DFT results

Calculations on BaPd$_{3}$Sn (1 1 2) (space group I4mm) (slab: large) with RPBE (remark: relaxed again to a volume 8% larger than its try's) yield a RPBE ΔE$_{ads}$(*O) of 0.51 eV, an OH adsorption energy (RPBE) of -0.35 eV and a RPBE adsorption energy difference ΔE_O − ΔE_OH of 0.86 eV.